hexagonal TiBiS2 (space group P-6m2) by GGA-PBEsol -> min. optical phonon freq. at Γ (imag. as negative) 39.83 cm-1